At the r²SCAN+rVV10 level, Cs4VPo4 (P42/nmc) shows a distance to the convex hull of 38 meV/atom, an E_coh of 2.82 eV/atom, a crystal density of 5.11 g/cm³ and an E_form (SOC) of -0.777 eV/atom.

At the r²SCAN+U level, CuMnIrO6 (C2/c) shows a shortest Mn–O bond length of 1.88 angstrom, a shortest Ir–O bond length of 1.91 angstrom and a shortest Cu–O bond length of 2.00 angstrom.